DFT results

Within r2SCAN+rVV10, C20H22CuO4 (space group P-1) is found to have a ΔHf of -0.18 eV/atom.